Computed values

[r2SCAN+rVV10] SbS2 (C2/m, monoclinic), (31-1) face, S termination above Sb: average surface stress (f_xx + f_yy)/2 (positive in tension) = -0.3 N/m
[r2SCAN+rVV10] CuSn2As3 (Cc, monoclinic): per-axis rms displacement of Cu atoms from equilibrium at 298 K = 0.118 Å, per-axis rms displacement of Sn atoms from equilibrium at 298 K = 0.104 Å, per-axis rms displacement of As atoms from equilibrium at 298 K = 0.103 Å
[r²SCAN] CaCu2Sn (P63/mmc): bulk modulus K = 55 GPa
[r2SCAN with spin–orbit coupling] LiTaO3 (Cmcm), electrons: thermoelectric power at 900 K and a carrier density of 1e+18 cm⁻³ = -653 μV/K, thermoelectric power at 900 K and a carrier density of 1e+19 cm⁻³ = -455 μV/K, thermoelectric power at 900 K and a carrier density of 1e+20 cm⁻³ = -264 μV/K, thermoelectric power at 900 K and a carrier density of 1e+21 cm⁻³ = -106 μV/K